Simulation summary

We ran GGA-PBEsol on Cu3Ir2Pt in P-6m2 and found that its lowest optical phonon at the zone centre (negative if imaginary) is 42.20 cm⁻¹. We ran HSE06 on WO3 in Pbcn and found that its lowest optical phonon at the zone centre (negative if imaginary) is 40.97 cm⁻¹. We ran EAM (force field) on Pt3Ni2Ag in P4/mmm and found that its lowest optical phonon at the zone centre (negative if imaginary) is 52.67 cm⁻¹. We ran PET-OMat-S (machine-learned potential) on GaLaZn in Imm2 and found that its lowest optical phonon at the zone centre (negative if imaginary) is 67.77 cm⁻¹. When S4Se2Sn3 in C2/m (uniaxial strain ε = -1.5% along [010]) is calculated with PET-MAD-S 1.6+D3(BJ) (machine-learned potential), the lowest optical phonon at the zone centre (negative if imaginary) is 52.22 cm⁻¹. When In3SbTe4Zn in P1 is calculated with GGA-PBEsol, the lowest optical phonon at the zone centre (negative if imaginary) is 49.36 cm⁻¹. When CaO in P4_2/mnm is calculated with GGA-PBEsol, the lowest optical phonon at the zone centre (negative if imaginary) is 72.47 cm⁻¹. We ran r²SCAN on ordered Al0.5Ga0.5Sb0.25As0.75 in Pmm2 and found that its lowest optical phonon at the zone centre (negative if imaginary) is 60.18 cm⁻¹. We ran PET-OMAD-S (machine-learned potential) on Br3Ca3P in Pm-3m and found that its lowest optical phonon at the zone centre (negative if imaginary) is 39.01 cm⁻¹. We ran GGA-PBEsol on BaN8OSi6 in Imm2 (-3.6% (001) biaxial strain) and found that its lowest optical phonon at the zone centre (negative if imaginary) is 74.18 cm⁻¹, its mean electronic relative permittivity is 4.328 and its long-wavelength refractive index (mean over directions) is 2.080. When Ag2Au2O4PbSn in C2 (+0.5% (001) biaxial strain) is calculated with r²SCAN, the lowest optical phonon at the zone centre (negative if imaginary) is 25.80 cm⁻¹. When IPSrZr in R3m is calculated with PET-OMat-S (machine-learned potential), the lowest optical phonon at the zone centre (negative if imaginary) is 68.76 cm⁻¹. When AgTe2Y in P3m1 is calculated with GGA-PBEsol, the lowest optical phonon at the zone centre (negative if imaginary) is 58.90 cm⁻¹ and the lattice thermal conductivity along the c axis at 300 K is 0.852 W/(m K). When ordered Cd0.5Zn0.5S0.75Se0.25 in Cmm2 (uniaxial strain ε = +1.2% along [010]) is calculated with GGA-PBEsol, the lowest optical phonon at the zone centre (negative if imaginary) is 51.67 cm⁻¹. We ran HSE06 on AlCdGa2La in I-4m2 and found that its lowest optical phonon at the zone centre (negative if imaginary) is 37.22 cm⁻¹. When CrPd3 in Pm-3m (using the CrRh3 cell parameters) is calculated with r²SCAN, the lowest optical phonon at the zone centre (negative if imaginary) is 165.7 cm⁻¹. We ran GGA-PBEsol on CrMo3TaZr in R3m and found that its lowest optical phonon at the zone centre (negative if imaginary) is 128.3 cm⁻¹. When La2MgY in P4mm (+1.6% (001) biaxial strain) is calculated with SOGGA, the lowest optical phonon at the zone centre (negative if imaginary) is 65.98 cm⁻¹. We ran GGA-PBEsol on BGaNP in P3m1 (-1.2% (0001) biaxial strain) and found that its lowest optical phonon at the zone centre (negative if imaginary) is 156.3 cm⁻¹, its mean lattice thermal conductivity at 300 K is 158.9 W/(m K), its lattice thermal conductivity across the c axis at 300 K is 185.6 W/(m K), its lattice thermal conductivity along the c axis at 300 K is 105.6 W/(m K) and its mean lattice thermal conductivity at 300 K with a single isotope of each element is 170.6 W/(m K). When F6KRhSr in P312 is calculated with GGA-PBEsol, the lowest optical phonon at the zone centre (negative if imaginary) is -44.61 cm⁻¹, the mean electronic relative permittivity is 2.417, the long-wavelength refractive index (mean over directions) is 1.555 and the birefringence (extraordinary less ordinary index) is -0.015. When BrIPb in R-3m (+2% (0001) biaxial strain) is calculated with r2SCAN+D3(BJ), the lowest optical phonon at the zone centre (negative if imaginary) is 16.50 cm⁻¹. When MnFe2Co3 in P4/mmm (+1.2% biaxial strain in the (110) plane) is calculated with MEAM (force field), the lowest optical phonon at the zone centre (negative if imaginary) is 137.0 cm⁻¹. We ran r²SCAN on ordered Cd0.5Hg0.5S0.5Te0.5 in P3m1 (+0.5% (11-20) biaxial strain) and found that its lowest optical phonon at the zone centre (negative if imaginary) is 25.18 cm⁻¹. When Al3Co2Ta in Cmmm is calculated with PET-OMat-S (machine-learned potential), the lowest optical phonon at the zone centre (negative if imaginary) is 54.29 cm⁻¹. When ordered Sn0.25Si0.75 in Imm2 (uniaxial strain ε = -0.8% along [001]) is calculated with HSE06, the lowest optical phonon at the zone centre (negative if imaginary) is 51.53 cm⁻¹. When CoPtRuTa in Pmmm is calculated with BEEF-vdW, the lowest optical phonon at the zone centre (negative if imaginary) is 105.5 cm⁻¹. We ran MACE-MPA-0 (machine-learned potential) on Hf2NZr in Cmmm (uniaxial strain ε = -1.2% along [010]) and found that its lowest optical phonon at the zone centre (negative if imaginary) is 70.44 cm⁻¹. We ran CHGNet 0.3.0 (machine-learned potential) on As4In2MgSn in I-42m (+1.5% (001) biaxial strain) and found that its lowest optical phonon at the zone centre (negative if imaginary) is 36.18 cm⁻¹. We ran PET-OMat-S (machine-learned potential) on Hf2ZrVN4 in Pmmm and found that its lowest optical phonon at the zone centre (negative if imaginary) is 76.71 cm⁻¹. We ran r2SCAN+D3(BJ) on Nb2S8SnTi in P-1 (uniaxial strain ε = +1.5% along [001]) and found that its lowest optical phonon at the zone centre (negative if imaginary) is -38.69 cm⁻¹. We ran GGA-PBEsol on Ga3O6Sc in R-3 and found that its lowest optical phonon at the zone centre (negative if imaginary) is 77.87 cm⁻¹, its mean electronic relative permittivity is 4.660, its long-wavelength refractive index (mean over directions) is 2.159 and its birefringence (extraordinary less ordinary index) is -0.033. When Br8SnZr in P2 is calculated with rVV10, the lowest optical phonon at the zone centre (negative if imaginary) is 32.06 cm⁻¹.